DFT results

When NaTaO3 (sodium metatantalate) [Pnma] is calculated with r2SCAN, the unit cell volume is 256.2 Å³ and the number of formula units Z is 4.